DFT-PBEsol predicts that La2Co5PtAl4 (space group Cmmm) (remark: doubtful: the cell and its end members may not have kept one structure) has an energy of mixing from LaPt3Al2 and LaCo3Al2 in the P6/mmm structure of -16.73 meV/atom.